Crystal  Space group  Functional  Remark  Energetic preference for ferromagnetism over the lowest-lying alternative ordering [meV per magnetic atom]
Fe2TiO5  C2/m  r2SCAN+U  -  -182
CsFeMoO5  P21  DFT-r2SCAN  -  -340
CrTiO4  Cmmm  r2SCANh  the magnetic order is undecided  26
Ca2CuNbO6  P21/c  DFT-r2SCAN  -  -55